First-principles data

| Formula | Symmetry | Case | Functional | Remark | Result |
|---|---|---|---|---|---|
| CoKBr$_{2}$F | No. 11 | - | HSE06 | - | calculated E$_{g}$ 4.05 eV |
| CsZnPO4 | Pna21 | - | r²SCAN | - | shortest P–O distance 1.53 Å; shortest Zn–O distance 1.93 Å; shortest Cs–O distance 3.03 Å |
| Al$_{2}$CO | No. 166 | at 600 K | r²SCAN | - | median mean free path of heat-carrying phonons 5.8 nm; κ-weighted median phonon speed 5.1 km s⁻¹; median phonon scattering time for heat-carrying modes 1.1 ps |
| β-NaBH$_{4}$ | No. 137 | holes in the valence band | r²SCAN + spin-orbit coupling | - | S (900 K, doping 1e+18 cm⁻³) 842 μV K⁻¹; S (900 K, doping 1e+19 cm⁻³) 644 μV K⁻¹; S (900 K, doping 1e+20 cm⁻³) 446 μV K⁻¹; S (900 K, doping 1e+21 cm⁻³) 254 μV K⁻¹ |
| Ir$_{2}$Mg$_{2}$La | No. 139 | - | r²SCAN | - | E$_{f}$ -0.52 eV per atom |
| Au$_{2}$SrSiSe$_{4}$ | No. 20 | (021) surface | r²SCAN+rVV10 | may be polar | γ$_{surf}$ 0.55 J/m² |
| PtCu3 | Pm-3m | +1.5% uniaxial strain along [110] | LDA (VWN) | doubtful | avg. Fermi velocity v$_{F}$ 5.119 10⁵ m/s |
| Al$_{3}$Mo$_{4}$Nb$_{2}$C$_{3}$ | No. 15 | - | r²SCAN | - | unscreened plasma frequency 2.95 eV; root-mean-square Fermi velocity 2.63 ×10⁵ m/s; ρλ 16.6 ×10⁻¹⁶ Ω m²; lowest free-carrier plasma energy 2.08 eV; largest principal plasma frequency 3.35 eV; resistivity–mean free path product along the best axis 13.5 ×10⁻¹⁶ Ω m² |
| InCuP$_{2}$Se$_{6}$ | No. 163 | electron transport | r²SCAN + spin-orbit coupling | The undoped crystal's own electrons and holes change the coefficient by 10 μV/K or more up to 10¹⁸ per cm³ at 600 K and up to 10¹⁹ at 900 K, and the second set's often at heavier doping and lower temperature too. Those values hang on the gap, and on giving electrons and holes the same relaxation time. r2SCAN usually makes a gap too narrow | S (600 K, doping 1e+18 cm⁻³) -368 μV K⁻¹; S (600 K, doping 1e+19 cm⁻³) -209 μV K⁻¹; S (600 K, doping 1e+20 cm⁻³) -107 μV K⁻¹ |
| diamond cubic Si | No. 227 | phosphorus-arsenic pair ($\mathrm{P_{Si}}$–$\mathrm{As_{Si}}$) | HSE06 | - | double donor level (+1/+2) above E$_{v}$ 0.48 eV; double donor level (+1/+2) below E$_{c}$ 0.67 eV; donor level (0/+1) above E$_{v}$ 0.73 eV; donor level (0/+1) below E$_{c}$ 0.41 eV |
| Rb2HgSnTe4 | I-42m | - | r²SCAN+rVV10 and r²SCAN | - | peak center of the strongest Raman line 130 1/cm; percentage contribution of the strongest mode to the total integrated Raman intensity 50; Raman efficiency of the strongest peak 26000 ×10⁻⁹ per cm per sr; Raman scattering efficiency integrated over the whole spectrum 52000 ×10⁻⁹ per cm per sr; directionally averaged high-frequency permittivity 7.48 |
| AgNi6S8 | R-3 | - | r²SCAN | - | shear modulus 20.9 GPa; Young's modulus of elasticity 56.0 GPa; Poisson ratio 0.34; mass per unit volume 4.89 g/cm^3; modulus of hydrostatic compression 55.2 GPa; universal anisotropy index A^U 2.9 |
| CrAgF$_{6}$ | No. 2 | - | r²SCAN + spin-orbit coupling | - | orbital magnetic moment of silver with spins along [1 0.41 0.33] 0.049 μB; orbital magnetic moment of chromium with spins along [1 0.41 0.33] -0.033 μB; orbital magnetic moment of silver with spins along [−0.26 −0.08 1] 0.075 μB; orbital magnetic moment of chromium with spins along [−0.26 −0.08 1] -0.021 μB |
| HfSn$_{2}$F$_{8}$ | No. 12 | freestanding sheet, 1 layer | rVV10 | - | E$_{f}$ -3.01 eV per atom |
| GaCo$_{3}$Mn$_{2}$S$_{8}$ | No. 166 | - | HISS | not the ground state | magnetic moment per atom 0.71 Bohr magnetons per atom |
| Cs2SnVCl6 | Fm-3m | - | r²SCAN+U+rVV10 | - | ΔE$_{hull}$ 33 meV atom⁻¹; mass per unit volume 3.68 g/cm^3; formation energy E$_{f}$ calculated with spin–orbit coupling (SOC) -1.781 eV per atom |
| Cd2ZnS3 | Imm2 | N on S's site, site 2b at 0 0.5 0.72 | r²SCAN with HSE06 band edges | - | N$_{unpaired}$ (q = +2) 1; N$_{unpaired}$ (q = +1) 0.00; N$_{unpaired}$ (q = 0) 1; N$_{unpaired}$ (q = -1) 0.00 |
| Co$_{3}$V$_{4}$Zr$_{2}$C$_{3}$ | No. 15 | - | r²SCAN | - | E$_{f}$ -0.50 eV per atom |
| GdCrSO6 | P-31c | - | r²SCAN+U | - | calculated E$_{g}$ 3.25 eV |
| PbAgAsS$_{3}$ | No. 14 | germanium substitutional on arsenic ($\mathrm{Ge_{As}}$), in the growth that favours it most | r²SCAN with HSE06 band edges | further charges may be stable | formation energy with the Fermi level at midgap 0.75 eV |
| Cd4SSeTe2 | R3m | -0.5% biaxial strain in the (0001) plane | HSE06 | without LO-TO splitting | top zone-centre optical mode 269 1/cm |
| Rb3Ga2As2 | Immm | (001) surface | LDA | - | γ$_{surf}$ 0.20 J/m² |
| spinel Ni$_{2}$GeO$_{4}$ | - | - | r²SCAN+U | - | shear modulus 91 GPa; Young's modulus of elasticity 239 GPa |
| Cs3UNp2S6 | C2/m | - | r²SCAN+rVV10 | - | magnetic moment per atom 0.92 Bohr magnetons per atom |